Crystal & Space group & Case & Method & Theoretical band gap [eV] & measured \\
\hline
niobium gold boride (NbAuB) & P-62m & - & r²SCAN & 0.00 & - \\
intermetallic Pd₈AuSn₂ & Immm & - & PBEsol & 0.00 & - \\
La3Au3BiSbPH3 & R3 & - & WC & 0.37 & - \\
Zr₂N₂Se & P6₃/mmc & - & HSE06 & 1.15 & - \\
niobium nitride (Nb₄N₅) & I4/m & biaxially strained by -1.6% in the (001) plane & HSEsol & 0.00 & - \\
magnesium mercury zinc fluoride (MgHgZnF₆) & P-31c & - & HSE06 & 4.47 & - \\
strontium platinum ruthenium oxide (Sr₂PtRuO₆) & C2/m & - & HSE06 & 0.66 & - \\
Ag₂BiSbO₄ & C2 & cell parameters taken from K₂BiSbO₄ & evGW0@PBEsol & 2.31 & - \\
sodium silver sulfide (Na₅AgS₃) & C2/c & - & HSE06 & 2.56 & - \\
NbCoGe & F-43m & - & HSE06 & 1.65 & - \\
intermetallic La₂Ni₂Ga & Immm & cell parameters taken from Y₂Ni₂Ga & HSE06 & 0.00 & - \\
InGa₂N₂Sb & P3m1 & cell parameters taken from InAl₂N₂Sb & N12-SX & 0.00 & - \\
MgZn₅S₄Te₂ & Cm & - & DD-r²SCANH & 2.47 & - \\
Pb4STe2Se & I4/mmm & - & r²SCAN & 0.55 & - \\
silver vanadium sulfide (AgVS₂) & P6₃/mmc & - & HSE06 & 0.15 & - \\
intermetallic AuSn₂Bi & Cmcm & - & HSE06 & 0.00 & - \\
C16H10O10Zn2 & P-1 & - & r²SCAN+rVV10 & 2.85 & - \\
C6H16N2O10Te2V2 & P-1 & - & HSE06 & 4.24 & - \\
platinum tin germanide (Pt₅SnGe) & P4/mmm & - & r²SCAN & 0.00 & - \\
Zn2SiO4 & I-42m & - & HSE06 & 4.54 & Zn2SiO4 (willemite, R-3): band gap = 5.4 eV \\
thallium indium titanium oxide (TlInTi₂O₇) & C2 & - & HSE06 & 3.62 & - \\
CaMgC2N4 & R-3m & - & GW (G₀W₀@r²SCAN) & 5.94 & - \\
francium potassium thallium bromide (Fr₂KTlBr₆) & Fm-3m & - & HSE06 & 2.58 & - \\
C6H4N2S4 & P21/c & - & HISS & 0.50 & - \\